formula & symmetry & system & functional & result & experiment \\
\hline
Ti4Nb4Mo3 intermetallic & #12 & - & r²SCAN & energy above hull 39 meV/atom; cohesive energy 5.62 eV/atom; states at Fermi level 1.16 per eV per atom; unenhanced Sommerfeld coefficient 30.1 mJ/(mol K²); density 7.61 g/cm³ & - \\
VMnPd2 intermetallic & #123 & - & r²SCAN & energy above hull 7 meV/atom; cohesive energy 4.42 eV/atom; states at Fermi level 0.69 per eV per atom; unenhanced Sommerfeld coefficient 6.48 mJ/(mol K²); density 9.12 g/cm³ & - \\
lanthanum silver aluminum germanide La2AgAl4Ge3 & #115 & - & r²SCAN & energy above hull 135 meV/atom; cohesive energy 4.07 eV/atom; states at Fermi level 0.39 per eV per atom; unenhanced Sommerfeld coefficient 9.1 mJ/(mol K²); density 5.69 g/cm³ & - \\
Rb2CN2 & #12 & - & r²SCAN & vibrational entropy (50 K) 26.5 J/(mol K); vibrational entropy (100 K) 66.0 J/(mol K); vibrational entropy (200 K) 122.0 J/(mol K); vibrational entropy (298 K) 159.0 J/(mol K); vibrational entropy (600 K) 231.0 J/(mol K); vibrational entropy (1000 K) 289.5 J/(mol K) & - \\
BaCu2GaAl2 & Cmcm & - & r²SCAN & energy above hull 33 meV/atom; cohesive energy 3.65 eV/atom; states at Fermi level 0.21 per eV per atom; unenhanced Sommerfeld coefficient 3.00 mJ/(mol K²); density 5.67 g/cm³ & - \\
BaY4In5 intermetallic & #123 & - & r²SCAN & energy above hull 30 meV/atom; cohesive energy 3.64 eV/atom; states at Fermi level 0.58 per eV per atom; unenhanced Sommerfeld coefficient 13.7 mJ/(mol K²); density 6.20 g/cm³ & - \\
Li2Rh intermetallic & #191 & - & r²SCAN & energy above hull 25 meV/atom; cohesive energy 3.00 eV/atom; states at Fermi level 0.28 per eV per atom; unenhanced Sommerfeld coefficient 2.01 mJ/(mol K²); density 4.88 g/cm³ & - \\
KMo5O13 & P21 & - & r²SCAN+U & vibrational entropy (50 K) 23 J/(mol K); vibrational entropy (100 K) 87 J/(mol K); vibrational entropy (200 K) 236 J/(mol K); vibrational entropy (298 K) 365 J/(mol K); vibrational entropy (600 K) 648 J/(mol K); vibrational entropy (1000 K) 878 J/(mol K) & - \\
half-Heusler TiNiSb & - & - & PBEsol+DMFT & electronic heat capacity coefficient γ 8.835 mJ/(mol K²) & - \\
yttrium cobalt arsenide YCo4As2 & #136 & - & r²SCAN & energy above hull 107 meV/atom; cohesive energy 4.58 eV/atom; states at Fermi level 0.62 per eV per atom; unenhanced Sommerfeld coefficient 10.29 mJ/(mol K²); density 7.94 g/cm³ & - \\
Rb2NaMnBr6 & Fm-3m & - & r²SCAN+U+rVV10 & energy above hull 49 meV/atom; states at Fermi level 0.43 per eV per atom; unenhanced Sommerfeld coefficient 10.1 mJ/(mol K²); density 3.92 g/cm³ & - \\
zirconium copper phosphide Zr3Cu4P2 & #189 & - & r²SCAN & energy above hull 42 meV/atom; cohesive energy 5.12 eV/atom; states at Fermi level 0.37 per eV per atom; unenhanced Sommerfeld coefficient 7.92 mJ/(mol K²); density 7.31 g/cm³ & - \\
TiAgIn2 & P4/mmm & - & r²SCAN & energy above hull 63 meV/atom; cohesive energy 3.22 eV/atom; states at Fermi level 0.43 per eV per atom; unenhanced Sommerfeld coefficient 4.00 mJ/(mol K²); density 8.27 g/cm³ & - \\
WIr3Co2 & C2/m & (110) surface, 5.1 Å film & PBEsol+DMFT & electronic heat capacity coefficient γ 59.562 mJ/(mol K²) & - \\
Co2FeAl intermetallic & #225 & - & r²SCAN, harmonic & ratio of the lowest phonon gap's upper edge to its lower (1 if there is no gap) by r2SCAN 1.23; zero-point energy by r2SCAN 47.6 meV per atom; vibrational entropy at 298 K by r2SCAN 90.0 J/(mol K) & - \\
cubic perovskite TlMnF3 & - & - & r²SCAN+U & isochoric heat capacity (50 K) 45.0 J/(mol K); isochoric heat capacity (100 K) 78.0 J/(mol K); isochoric heat capacity (200 K) 105.5 J/(mol K); isochoric heat capacity (298 K) 115.0 J/(mol K); isochoric heat capacity (600 K) 122.0 J/(mol K); isochoric heat capacity (1000 K) 123.5 J/(mol K) & - \\
Y4CNS2 & #164 & - & r²SCAN & energy above hull 60 meV/atom; cohesive energy 6.15 eV/atom; states at Fermi level 0.25 per eV per atom; unenhanced Sommerfeld coefficient 4.72 mJ/(mol K²); density 4.99 g/cm³ & - \\
CaMgCo4 intermetallic & #216 & +0.75% [001] uniaxial strain & PBEsol+DMFT & electronic heat capacity coefficient γ 126.72 mJ/(mol K²) & - \\
ScZr2Ir2 & Cmcm & - & r²SCAN & energy above hull 105 meV/atom; cohesive energy 6.73 eV/atom; states at Fermi level 0.46 per eV per atom; unenhanced Sommerfeld coefficient 5.40 mJ/(mol K²); density 11.09 g/cm³; formation energy with spin-orbit coupling -0.793 eV/atom & - \\
IrSn2 intermetallic & #225 & - & r²SCAN & vibrational entropy (50 K) 16.2 J/(mol K); vibrational entropy (100 K) 47.7 J/(mol K); vibrational entropy (200 K) 92.7 J/(mol K); vibrational entropy (298 K) 121.2 J/(mol K); vibrational entropy (600 K) 172.8 J/(mol K); vibrational entropy (1000 K) 210.9 J/(mol K) & - \\
SrYb2(PO4)2·2H2O & #12 & - & r²SCAN & energy above hull 143 meV/atom; cohesive energy 5.00 eV/atom; states at Fermi level 0.17 per eV per atom; unenhanced Sommerfeld coefficient 7.6 mJ/(mol K²); density 5.07 g/cm³; formation energy with spin-orbit coupling -2.345 eV/atom & - \\
chalcopyrite CdSiAs2 & - & - & PET-OMAD-S (machine-learned potential) & mean linear thermal expansion coefficient at 300 K 6.104 10⁻⁶/K; mean Grüneisen parameter at 300 K 0.747; heat capacity at constant pressure at 300 K 91.48 J/(mol K); entropy at 298.15 K 135.72 J/(mol K) & standard entropy = 150.8 J/(mol K) \\
V6CN2 & #162 & at the lattice parameters of Ta6CN2 & PBEsol+DMFT & electronic heat capacity coefficient γ 22.905 mJ/(mol K²) & - \\
hafnium aluminum carbide Hf4AlC3 & #194 & - & r²SCAN & isochoric heat capacity (50 K) 32.8 J/(mol K); isochoric heat capacity (100 K) 82.4 J/(mol K); isochoric heat capacity (200 K) 131.2 J/(mol K); isochoric heat capacity (298 K) 158.4 J/(mol K); isochoric heat capacity (600 K) 186.4 J/(mol K); isochoric heat capacity (1000 K) 194.4 J/(mol K) & - \\